Simulation summary

Formula  Space group  Theory  Result
tetragonal strontium platinum bismuth antimonide Sr2Pt4BiSb3  P-4m2  DFT (r2SCAN)  calculated density 10.6 g/cm3
rhombohedral CuMgBe2AlO5  R3m  DD-r2SCANH with spin-orbit coupling  calculated energy gap 4.62 eV